Simulation summary

1. BaAg$_2$TiSe$_4$ (Ama2): r2SCAN unit cell volume 886.1 Å³, number of atoms in the cell 32
2. Ga$_2$AlP$_3$ (P6$_3$mc): r2SCAN unit cell volume 244.4 Å³, number of formula units Z 2, volume per atom 20.37 Å³
3. SrPdF6 (R-3): r2SCAN+rVV10 unit cell volume (hexagonal axes, 24 atoms) 348.5 Å³
4. Y$_3$Ru$_2$Zn$_4$ (C2/m): r2SCAN unit cell volume 349.4 Å³, number of formula units Z 2
5. BaCoF$_6$ (R$\bar{3}$m): r2SCAN+rVV10 unit cell volume (hexagonal axes, Z = 3) 329.2 Å³
6. CuRhSe$_4$ (C2/m): r2SCAN unit cell volume 235.9 Å³, number of atoms in the cell 12
7. CuCoRhF$_6$ (P312): PET-OMat-S (machine-learned potential) unit cell volume (9 atoms) 112.4 Å³
8. SbMnO$_3$ (I4mm): rev-vdW-DF2 unit cell volume 123.2 Å³, number of atoms in the cell 10
9. In3GaSb4 (P-43m): PBEsol unit cell volume 264.6 Å³, number of atoms in the cell 8
10. ZnAl2O4 (Imma): PET-OMat-S (machine-learned potential) unit cell volume 273.9 Å³, number of formula units Z 4
11. Ba2Pd4CuSn3 (P-4m2): r2SCAN unit cell volume (10 atoms) 235.0 Å³, volume per atom 23.50 Å³
12. NbRu$_2$Pt (Fm$\bar{3}$m): PET-MAD-S 1.6 (machine-learned potential) unit cell volume (Z = 4) 240.6 Å³
13. Ag2HgSbTe4 (I-42m): MACE-MPA-0 (machine-learned potential) unit cell volume 578.6 Å³, number of atoms in the cell 16
14. NbSiC2 (P3m1): PET-MAD-S 1.6 (machine-learned potential) unit cell volume (Z = 2) 98.20 Å³
15. La2Nb2O7 (C2/m): r2SCAN unit cell volume (Z = 2) 383.1 Å³
16. Nb$_3$TiS$_8$ (C2/m): SevenNet-l3i5 (machine-learned potential) unit cell volume 490.9 Å³, number of atoms in the cell 24
17. InGaNSb (P3m1): r2SCAN unit cell volume 166.2 Å³, number of atoms in the cell 8
18. PtCu$_4$ (I4/m): r2SCAN+rVV10 unit cell volume (10 atoms) 121.7 Å³
19. LaRe3O12 (P63/m): r2SCAN+rVV10 unit cell volume (Z = 2) 526.1 Å³
20. face-centered cubic Tc: MACE-MPA-0 (machine-learned potential) unit cell volume (4 atoms) 58.76 Å³
21. Ti$_3$Ir$_3$Si$_2$Ge (P$\bar{6}$): PBEsol unit cell volume (Z = 1) 130.5 Å³
22. TiCo$_3$N (Pm$\bar{3}$m): PBEsol unit cell volume 51.63 Å³, number of atoms in the cell 5, volume per atom 10.33 Å³
23. WZr$_3$Si$_3$Ge (Pm): PET-OMat-S (machine-learned potential) unit cell volume (Z = 1) 136.9 Å³, volume per atom 17.11 Å³
24. Cu$_2$ZrSe$_3$ (C2/m): SG4 unit cell volume (24 atoms) 486.3 Å³
25. ErNi4Ag (F-43m, #216): r2SCAN unit cell volume (24 atoms) 328.2 Å³
26. TaVReS$_6$ (P1): r2SCAN+rVV10 unit cell volume 160.8 Å³, number of formula units Z 1
27. As$_6$S$_5$ (P1): r2SCAN+rVV10 unit cell volume 849.4 Å³, number of atoms in the cell 33
28. Ta$_3$Cd (Cmmm): PBEsol unit cell volume 144.8 Å³, number of atoms in the cell 8
29. Mn$_2$IrCoGe$_2$ (P$\bar{6}$m2): MACE-MPA-0 (machine-learned potential) unit cell volume 81.76 Å³, number of formula units Z 1
30. Nb$_2$C (Pnma): MACE-MPA-0 (machine-learned potential) unit cell volume (Z = 4) 168.0 Å³
31. Ba$_2$GeSiP$_4$ (C2): r2SCAN unit cell volume 420.2 Å³, number of formula units Z 2
32. Cs2CrO4 (Pnma): r2SCAN unit cell volume 596.7 Å³, number of formula units Z 4